First-principles data

Calculations on TaRuP (F4̄3m) with DFT (r2SCAN) yield a lowest optical phonon frequency at Γ (imaginary shown as negative) of 218.9 cm-1, a lattice thermal conductivity (κxx + κyy + κzz)/3 at 300 K of 35.96 W/m·K and an average lattice thermal conductivity of the isotopically pure crystal at 300 K of 37.05 W/m·K.
Calculations on Ir-site Ni (Ni_Ir) in ZrIrRhIn (I4̄m2) (1 out of 8) with hybrid DFT (HSE06) yield a ΔE_sub of 1.1 eV.